Crystal; Space group; Theory; Calculated band-gap energy [eV]
Ta₄Ir₅Sb₅; I4̄; DFT (r2SCAN); 1.13